Simulation summary

CuCo$_7$ intermetallic in P4/mmm
functional: LDA
remark: another spin order may be lower
total magnetic moment: 11.02 μB per formula unit

Mn$_2$NiPd intermetallic in P4/mmm
functional: r2SCAN+rVV10
remark: doubtful: it relaxed to a cell whose proportions differ from the given one's by over 8%; other calculations of this phase find no net moment
total magnetic moment: 9.38 μB per formula unit

lanthanum palladium arsenide LaPd$_5$As$_3$ in Cmcm
functional: r2SCAN
total magnetic moment: 0.00 μB per formula unit

CoSn intermetallic in P6/mmm
functional: r2SCAN
total magnetic moment: 0.00 μB per formula unit

α-PbO2-type manganese difluoride
functional: r2SCAN+U
total magnetic moment: 0.00 μB per formula unit

barium cobalt nitride BaCo$_2$N$_2$ in I4/mcm
functional: PBE
total magnetic moment: 0.00 μB per formula unit

CdCrF6 in R-3
functional: HLE16
total magnetic moment: 2.0 μB per formula unit

ZrVCo in Imma
functional: r2SCAN
total magnetic moment: 0.00 μB per formula unit

barium bismuth oxide BaBi$_2$O$_4$ in C2/m
functional: r2SCAN+rVV10
total magnetic moment: 0.00 μB per formula unit

NaAs$_4$O$_6$Cl in R3m
functional: vdW-DF3-opt2
total magnetic moment: 0.00 μB per formula unit

mercury aluminum fluoride HgAlF$_4$ in P-1
functional: r2SCAN+D4
total magnetic moment: 0.00 μB per formula unit

MnGeTe3 in R-3
functional: mBEEF
total magnetic moment: 4.0 μB per formula unit

MgTi2O4 in P21
functional: r2SCAN+U
total magnetic moment: 0.00 μB per formula unit

zinc orthoperiodate in P312
functional: r2SCAN
total magnetic moment: 0.00 μB per formula unit

scandium oxide fluoride in C2/m
functional: HSE06
total magnetic moment: 0.00 μB per formula unit

radium hafnium nitride RaHfN$_2$ in Pbca
functional: r2SCAN
total magnetic moment: 0.00 μB per formula unit

CoRuGeSi in P2$_1$
functional: PBE
remark: another spin order may be lower
total magnetic moment: 0.96 μB per formula unit

potassium manganese gold oxide K$_4$MnAuO$_5$ in Cmcm
functional: r2SCAN
remark: another spin order may be lower
total magnetic moment: 4.00 μB per formula unit

Ce2NiN2 in I4/mmm
functional: r2SCAN
total magnetic moment: 0.16 μB per formula unit

manganese iron boride MnFeB$_2$ in Amm2
functional: HSE06
total magnetic moment: 5.09 μB per formula unit

scandium sesquisulfide in Fddd
functional: r2SCAN+rVV10
total magnetic moment: 0.00 μB per formula unit

Mg$_2$Cu$_3$Be intermetallic in P4$_3$32
functional: r2SCAN
total magnetic moment: 0.00 μB per formula unit

potassium molybdenum oxide K$_3$MoO$_5$ in I4/mcm
functional: r2SCAN+U
remark: the magnetic order is undecided
total magnetic moment: 1.00 μB per formula unit

lutetium titanium germanide LuTiGe in P4/nmm
functional: r2SCAN
total magnetic moment: 0.52 μB per formula unit

Ti$_2$CSb in R-3m
functional: r2SCAN
total magnetic moment: 0.00 μB per formula unit

Li$_2$MnGeSe$_4$ in Pmn2$_1$
functional: r2SCAN
total magnetic moment: 0.00 μB per formula unit

rhenium copper silicide Re$_8$CuSi$_5$ in P4/mmm
functional: r2SCAN
total magnetic moment: 0.00 μB per formula unit

RbAsN2 in I-42d
functional: r2SCAN
total magnetic moment: 0.00 μB per formula unit

NiAuCu2 in R3m
functional: PBEsol
remark: doubtful
total magnetic moment: 0.31 μB per formula unit

calcium bismuth iodide Ca$_2$BiI in C2/c
functional: r2SCAN+rVV10
total magnetic moment: 0.00 μB per formula unit

MoCu$_3$ intermetallic in Pm-3m
functional: AM05
remark: not the ground state
total magnetic moment: 1.24 μB per formula unit

YSc$_2$Fe$_9$ intermetallic in R-3m
functional: r2SCAN
total magnetic moment: 18.91 μB per formula unit